Computed values

Task: estimate the r2SCAN+U result for Ca2MnVO6 (P2_1/m).
Answer: magnetization M 0.00 μB per atom

Q: What does vdW-DF2 give for HfPdAuGa (F-43m)?
A: The average DOS within approximately ±0.2 eV of the Fermi level is 0.472 states/eV per atom, the Fermi-surface average of vF is 6.319 10⁵ m/s, the elastic stiffness c11 is 99.58 GPa, the elastic stiffness c12 is 108.4 GPa and the elastic stiffness c44 is 18.37 GPa.

Q: What does r²SCAN give for RuAsSe (P21)?
A: The length of lattice vector a is 6.121 Å, the lattice constant b is 6.090 Å, the cell parameter along the c axis is 6.201 Å, the density ρ is 7.958 g/cc, the average nearest-neighbor distance ⟨dNN⟩ is 2.433 Å and the β angle of the conventional unit cell is 113.0 °.
Measurements on RuAsSe (arsenopyrite type, P21/c) find a density of 8.11 g/cm³ (298 K, X-ray density).

Task: estimate the HSE12s+SOC result for the (0 1 0) surface of HfTi2N2 (Immm) (8.2 Å film).
Answer: average DOS within approximately ±0.2 eV of the Fermi level 0.384 states/eV per atom

Task: estimate the r²SCAN result for the (001) surface of TlHf2S4 (P21/m).
Answer: specific surface energy 0.13 J m⁻²

Q: What does r2SCAN+rVV10 with HSE06 band edges give for Re vacancy in Re6Se7I4 (R3c) (site 18b at 0.16 0.02 0.57, in equilibrium with the phases into which the crystal would decompose) (remark: further charges may be stable)?
A: The E_form at the VBM (q = +1) is 2.89 eV, the E_form at the VBM (q = 0) is 3.39 eV, the E_form at the VBM (q = -1) is 4.51 eV, the E_form at the VBM (q = -2) is 6.42 eV and the E_form at the VBM (q = -3) is 8.85 eV.

Q: What does r²SCAN give for Y2Rh2Ir3B4 (Fmmm) (remark: metallic, and in good metals electrons carry most of the heat)?
A: The B/G is 2.02, the longitudinal acoustic velocity is 5.75 km/s, the shear-wave speed cs is 3.14 km/s, the mean acoustic wave velocity is 3.50 km/s, the θD is 436 K and the κ_min is 1.2 W m⁻¹ K⁻¹.

Task: estimate the HSE06 with spin–orbit coupling result for conduction electrons in Cu2Al2SeS3 (C2).
Answer: maximum power factor per unit relaxation time (PF/τ) for Seebeck magnitudes ≥ 100 μV/K at 300 K 2.4 ×10¹⁰ W/(m K² s), maximum power factor per unit relaxation time (PF/τ) for Seebeck magnitudes ≥ 100 μV/K at 600 K 17 ×10¹⁰ W/(m K² s) and maximum power factor per unit relaxation time (PF/τ) for Seebeck magnitudes ≥ 100 μV/K at 900 K 39 ×10¹⁰ W/(m K² s)

Task: estimate the r²SCAN result for a mercury dopant on a silver site in YbAgSe2 (P2_12_12_1) (1 in 8) (remark: doubtful: two programs disagree under PBEsol).
Answer: substitution energy -0.28 eV

Task: estimate the r²SCAN result for LaTeF (P-6m2) (remark: signs depend on the cell's orientation).
Answer: d22 -4.0 pC/N

Q: What does r2SCAN+U give for Ni2FeTaO6 (R3) (at 600 K)?
A: The κL ∥ a (within one 100 nm grain) is 3.0 W m⁻¹ K⁻¹, the b-axis κph within one 100 nm crystallite is 3.0 W m⁻¹ K⁻¹ and the intragrain lattice thermal conductivity along c for a grain size of 100 nm is 2.8 W m⁻¹ K⁻¹.

Q: What does r²SCAN give for La3Ir7Cu2 (R-3m)?
A: The average partial charge on lanthanum by Bader partitioning is 1.56 e, the average partial charge on iridium by Bader partitioning is -0.70 e and the average partial charge on copper by Bader partitioning is 0.10 e.